## orthorhombic CaSn₄ (#63)
r²SCAN results
bulk modulus: 47 GPa